MnAuAg [I4mm, #107] by r2SCAN+rVV10 => unit cell volume 98.46 Å³, number of formula units Z 2
Sc2AlSi2 [Immm, #71] by GAM => cell volume (Z = 2) 161.5 Å³, volume per atom 16.15 Å³
Ba2YGaTe5 [Cmc21] by MS2 => volume of the unit cell 1285 Å³, number of atoms in the cell 36
NaSnSb [P63mc] by DFT (PBEsol) => volume of the conventional unit cell (6 atoms) 185.8 Å³
PbGe3Te4 [Pm, #6] by MACE-MPA-0 (machine-learned potential) => cell volume V 247.9 Å³, number of formula units Z 1
CuGaW2O8 [C2/c, #15] by r2SCAN meta-GGA => volume of the conventional unit cell 514.5 Å³, number of formula units Z 4, volume per atom 10.72 Å³
In8TeS2Se5 [Pm] by r2SCAN+D4 => unit cell volume (16 atoms) 478.8 Å³
ZnAlSbTe [P3m1, #156] by HSE06+D3 => unit cell volume (12 atoms) 334.7 Å³
Y2CrTcSi2C [Cm, #8] by r2SCAN meta-GGA => cell volume (Z = 2) 233.9 Å³
UGa3 [P4/mmm, #123] by MACE-MPA-0 (machine-learned potential) (remark: not the ground state) => volume of the unit cell (Z = 1) 78.78 Å³
BaYLiSSe2 [Cmcm, #63] by r2SCAN meta-GGA => unit cell volume 609.8 Å³, number of formula units Z 4
RuAl2 [I4/mmm, #139] by r2SCAN-L => volume of the unit cell 82.48 Å³, number of formula units Z 2, volume per atom 13.75 Å³